Formula & Symmetry & Case & Method & Strain perpendicular to the (11-20) plane [%] \\
\hline
hexagonal lithium peroxide & P63/mmc, #194 & +1% equibiaxial strain in (11-20) & r2SCAN & -0.397 \\
SiC & P3m1 & -1.5% biaxial strain in the (11-20) plane & HSE06 & 0.522 \\